Simulation summary

r2SCAN+D3(BJ) gives CsRbLa2O4 (#187) a volume of the conventional unit cell of 161.5 Å³ and a number of formula units Z of 1.
r2SCAN+rVV10 predicts that Ba4BiSbO (#107) has a unit cell volume of 513.0 Å³ and a number of atoms in the cell of 14.
PET-OMAD-S+D3(BJ) (machine-learned potential) gives Sn2GeS2Se4 (#156) (remark: doubtful: it relaxed to a cell whose proportions differ from the given one's by over 8%) a cell volume V (Z = 1) of 194.4 Å³.
DFT-r2SCAN predicts that Sr2Cu2CoO2Se2 (#139) has a unit cell volume of 298.6 Å³ and a number of formula units Z of 2.
WC predicts that NiAs-type BeTe (P63/mmc) has a unit cell volume (Z = 2) of 75.68 Å³.
optB88-vdW gives Zr2S2SeTe (#156) a unit-cell volume of 153.0 Å³ and a number of formula units Z of 1.
r2SCAN+rVV10 gives KBi (#14) a cell volume V (16 atoms) of 640.5 Å³ and a volume per atom of 40.03 Å³.
DFT-r2SCAN predicts that ScNi4Ga (F-43m) has a unit cell volume of 301.0 Å³, a number of atoms in the cell of 24 and a volume per atom of 12.54 Å³.